Computed values

When orthorhombic intermetallic Ca$_{2}$LaPt (Cmcm, #63) is calculated with DFT (r2SCAN), the N(E$_{F}$) including spin-orbit coupling is 0.95 per eV per atom and the cohesion energy calculated with SO coupling is 3.91 eV/atom. We ran DFT (r2SCAN) on orthorhombic Y$_{2}$Rh$_{2}$Ir$_{3}$B$_{4}$ (yttrium rhodium iridium boride) (Fmmm, #69) and found that its N(E$_{F}$) including spin-orbit coupling is 0.28 per eV per atom and its cohesion energy calculated with SO coupling is 6.48 eV/atom. When Ti3Au2Ga (P4/mmm) is calculated with DFT (r2SCAN), the N(E$_{F}$) including spin-orbit coupling is 0.56 per eV per atom. We ran DFT (r2SCAN) on tetragonal intermetallic Sc$_{3}$RhAu$_{2}$ (P4/mmm, #123) and found that its N(E$_{F}$) including spin-orbit coupling is 0.59 per eV per atom. When triclinic intermetallic V$_{2}$Pd$_{3}$Au$_{2}$ (P$\bar{1}$, #2) is calculated with DFT (r2SCAN), the N(E$_{F}$) including spin-orbit coupling is 0.71 per eV per atom. When Hf3Ru3SiP2 (P-62m) is calculated with DFT (r2SCAN), the N(E$_{F}$) including spin-orbit coupling is 0.45 per eV per atom and the cohesion energy calculated with SO coupling is 6.45 eV/atom. When orthorhombic intermetallic ZrPt$_{2}$Cu (Pmmn, #59) is calculated with DFT (r2SCAN), the N(E$_{F}$) including spin-orbit coupling is 0.36 per eV per atom and the cohesion energy calculated with SO coupling is 5.82 eV/atom. We ran DFT (r2SCAN) on Ir2InAl (P4/mmm) and found that its N(E$_{F}$) including spin-orbit coupling is 0.32 per eV per atom. When monoclinic CuTiTe$_{2}$ (copper titanium telluride) (P2$_{1}$/m, #11) is calculated with DFT (r2SCAN), the N(E$_{F}$) including spin-orbit coupling is 0.19 per eV per atom.